According to HSE06, monoclinic K₂VI₄Br₂ (space group C2/m) has a calculated band gap E_g of 1.1 eV.

At the r2SCAN+rVV10 level, Cd3ZnTe4 (space group P-43m) shows a calculated band gap E_g of 1.3 eV.

Measurements on CdSiP2 (I-42d) find a band gap of 2.2 eV. At the r2SCANh level, tetragonal cadmium silicon phosphide (CdSiP₂) (space group I4̄2d) shows a calculated band gap E_g of 2.1 eV.

According to HSE06, monoclinic Pt₄MgGa₅ (space group Cm) has a calculated band gap E_g of 0.0 eV.